Computed values

1. Ba6Zn2P (space group P21/c): DFT (r2SCAN) nearest neighbours (Ba–P) 3.12 Å, nearest neighbours (Ba–Zn) 3.49 Å